Computed values

With r2SCAN, we obtain for Zr3Cu5 (P21, monoclinic) (remark: the magnetic order is undecided) a magnetic moment of 0.3 μB per formula unit.
With revPBE+D3, we obtain for half-Heusler TiCoSn a magnetic moment of 0.8 μB per formula unit.
Calculations on rock-salt YSb (Fm-3m) with r2SCAN+rVV10 yield a magnetic moment of 0.00 μB per formula unit.
Calculations on YZrNbB6 (P6mm, hexagonal) with r2SCAN yield a magnetic moment of 0.00 μB per formula unit.
With r2SCAN, we obtain for Cr3Al2Ga2 (Cmmm, orthorhombic) (remark: another spin order may be lower) a magnetic moment of 8.87 μB per formula unit.
With r2SCAN, we obtain for GdTl (P4/mmm, tetragonal) a magnetic moment of 0.00 μB per formula unit.
Calculations on thallous tungstate (Pnma, orthorhombic) with r2SCAN yield a magnetic moment of 0.00 μB per formula unit.
With r2SCAN, we obtain for Sc2CrFe5B2 (P4212) a magnetic moment of 0.00 μB per formula unit.
With r2SCAN, we obtain for TlGe2PTe4 (Cmmm, orthorhombic) a magnetic moment of 0.00 μB per formula unit.
With r2SCAN, we obtain for TaRhGa (Pnma, orthorhombic) a magnetic moment of 0.00 μB per formula unit.
With r2SCAN+U, we obtain for La2FeVO6 (P21/c, monoclinic) a magnetic moment of 3.0 μB per formula unit.
Calculations on Ba2NiIr (R3m, rhombohedral) with r2SCAN (remark: the magnetic order is undecided) yield a magnetic moment of 0.63 μB per formula unit.
Calculations on FePt5Zn4 (P4/mmm, tetragonal) with r2SCAN+rVV10 (remark: another spin order may be lower) yield a magnetic moment of 3.73 μB per formula unit.
With r2SCAN, we obtain for SrAuCd (Pnma, orthorhombic) a magnetic moment of 0.00 μB per formula unit.
Calculations on Au5Ge3F (P21/m, monoclinic) with r2SCAN yield a magnetic moment of 0.00 μB per formula unit.
Calculations on LaTlPb2 (P4/mmm, tetragonal) with r2SCAN yield a magnetic moment of 0.00 μB per formula unit.
With r2SCAN0, we obtain for Ba2SrCl6 (Immm, orthorhombic) a magnetic moment of 0.00 μB per formula unit.
Calculations on Ba12Ga7O (R-3) with r2SCAN yield a magnetic moment of 0.97 μB per formula unit.
With BEEF-vdW, we obtain for Au4MnCu (P2/m) (remark: another spin order may be lower) a magnetic moment of 4.34 μB per formula unit.
Calculations on VCr3C4 (Pmmm) with HSE06 (remark: another spin order may be lower) yield a magnetic moment of 6.65 μB per formula unit.
Calculations on LaNi3Si (P4mm, tetragonal) with r2SCAN yield a magnetic moment of 0.55 μB per formula unit.
With r2SCAN, we obtain for CsBe2PuF8 (R32, rhombohedral) a magnetic moment of 5.00 μB per formula unit.
With r2SCAN, we obtain for HfZr2Ga (P4/mmm, tetragonal) a magnetic moment of 0.00 μB per formula unit.
Calculations on Na3C2As (P-3m1, trigonal) with r2SCAN yield a magnetic moment of 0.00 μB per formula unit.
Calculations on Ta4RhFe3 (P4/mmm, tetragonal) with r2SCAN (remark: another spin order may be lower) yield a magnetic moment of 4.12 μB per formula unit.
With r2SCAN+rVV10, we obtain for monochlorogermane (Cmc21, orthorhombic) a magnetic moment of 0.00 μB per formula unit.
Calculations on beta-bismuth iron oxide with r2SCAN+U yield a magnetic moment of 0.00 μB per formula unit.
With HSE06, we obtain for IrPS (P213, cubic) a magnetic moment of 0.00 μB per formula unit.
Calculations on SrLa2O3S (R3m) with r2SCAN yield a magnetic moment of 0.00 μB per formula unit.
Calculations on Zn(IO3)(OH) (Cc) with r2SCAN+rVV10 yield a magnetic moment of 0.00 μB per formula unit.
Calculations on MgCoSn4 (I4/mcm) with PBE yield a magnetic moment of 0.00 μB per formula unit.
Calculations on Fe2MoNi2 (C2/m) with LAK (remark: doubtful; another spin order may be lower) yield a magnetic moment of 6.28 μB per formula unit.